Computed values

Formula & Space group & Functional & Remark & Result \\
\hline
rhombohedral V$_{2}$O$_{3}$ & - & LDA & doubtful & cell volume V (hexagonal axes, Z = 6) 272.7 Å³ \\
KPtO$_{6}$I & P312 & MACE-MPA-0 (machine-learned potential) & - & cell volume V (Z = 1) 145.9 Å³; volume per atom 16.21 Å³ \\
Nb$_{2}$Ni$_{2}$GeSi & P4mm & r²SCAN-L & - & cell volume V (6 atoms) 83.94 Å³ \\
Ti$_{4}$Ta$_{2}$AuC$_{4}$Cl$_{3}$ & C2/m & r²SCAN & - & cell volume V (56 atoms) 803.6 Å³ \\
LaW$_{2}$Si$_{2}$C & P4/mmm & MS1 & - & cell volume V 97.24 Å³; number of atoms in the cell 6; volume per atom 16.21 Å³ \\
Mn$_{2}$Fe$_{3}$Ge$_{3}$ & R-3m & rVV10 & doubtful & cell volume V (hexagonal axes) 287.3 Å³; number of atoms in the cell 24 \\
Sr2TiNbO6 & Fm-3m & GGA-PBEsol & - & cell volume V (40 atoms) 495.6 Å³; volume per atom 12.39 Å³ \\
CaSn4Se5 & R-3m & HSE & - & cell volume V (hexagonal axes) 817.1 Å³; number of formula units Z 3 \\